DFT results

| Crystal | Space group | Theory | Calculated bandgap [eV] |
|---|---|---|---|
| CaZn2PBr3 | Pm | HSE06 hybrid DFT | 2.84 |